Computed values

MgPdCuGa (F-43m) by r2SCAN meta-GGA => interband ε2 at 3 eV 13, interband ε2 at 5 eV 5.7
hexagonal CeCuSi (P6_3/mmc) by r2SCAN meta-GGA => interband ε2 at 3 eV 8.3, interband ε2 at 5 eV 11
orthorhombic Ti4Mn3Ga (Pmmm) by r2SCAN meta-GGA => interband ε2 at 0.5 eV 78, interband ε2 at 0.75 eV 48, interband ε2 at 1 eV 34, interband ε2 at 1.25 eV 30, interband ε2 at 1.5 eV 22, interband ε2 at 2 eV 15
NiRh4Ga5 (P4/mmm) by r2SCAN meta-GGA => interband ε2 at 3 eV 11, interband ε2 at 5 eV 5.6
monoclinic Pd8CuSi2 (C2/m) by r2SCAN meta-GGA => interband ε2 at 0.5 eV 71, interband ε2 at 0.75 eV 47, interband ε2 at 1 eV 32, interband ε2 at 1.25 eV 27, interband ε2 at 1.5 eV 24, interband ε2 at 2 eV 16
tetragonal PdZn3 (I4/mmm) by r2SCAN meta-GGA => interband ε2 at 3 eV 8.6, interband ε2 at 5 eV 7.2
Pd2MnSn (Fm-3m) by r2SCAN meta-GGA => interband ε2 at 3 eV 9.8, interband ε2 at 5 eV 8.3
monoclinic Ag3ZrBr2Cl6 (C2/m) by r²SCAN+rVV10 => interband ε2 at 3 eV 1.4, interband ε2 at 5 eV 2.6
orthorhombic ZrPd5Au2 (Pbam) by r2SCAN meta-GGA => interband ε2 at 0.5 eV 53, interband ε2 at 0.75 eV 39, interband ε2 at 1 eV 38, interband ε2 at 1.25 eV 42, interband ε2 at 1.5 eV 40, interband ε2 at 2 eV 24
tetragonal SrY2Ir2 (I4/mmm) by r2SCAN meta-GGA => interband ε2 at 3 eV 11, interband ε2 at 5 eV 8.4
Ca2MgCu3Ga4 (P-4m2) by r2SCAN meta-GGA => interband ε2 at 3 eV 7.6, interband ε2 at 5 eV 5.0
monoclinic Sr2Au2Sb (C2/m) by r²SCAN+rVV10 => interband ε2 at 0.5 eV 14, interband ε2 at 0.75 eV 11, interband ε2 at 1 eV 10, interband ε2 at 1.25 eV 16, interband ε2 at 1.5 eV 14, interband ε2 at 2 eV 13
rhombohedral Hf2Fe3Ir (R-3m) by r2SCAN meta-GGA => interband ε2 at 0.5 eV 47, interband ε2 at 0.75 eV 43, interband ε2 at 1 eV 31, interband ε2 at 1.25 eV 29, interband ε2 at 1.5 eV 33, interband ε2 at 2 eV 30
Fe2NiIr (Pmmm) by r2SCAN meta-GGA => interband ε2 at 0.5 eV 53, interband ε2 at 0.75 eV 30, interband ε2 at 1 eV 33, interband ε2 at 1.25 eV 40, interband ε2 at 1.5 eV 43, interband ε2 at 2 eV 46
tetragonal Sr2PtCu3Ge4 (P-4m2) by r2SCAN meta-GGA => interband ε2 at 3 eV 7.3, interband ε2 at 5 eV 6.9
tetragonal V5Re4 (I4/mmm) by r2SCAN meta-GGA => interband ε2 at 0.5 eV 53, interband ε2 at 0.75 eV 43, interband ε2 at 1 eV 38, interband ε2 at 1.25 eV 33, interband ε2 at 1.5 eV 29, interband ε2 at 2 eV 24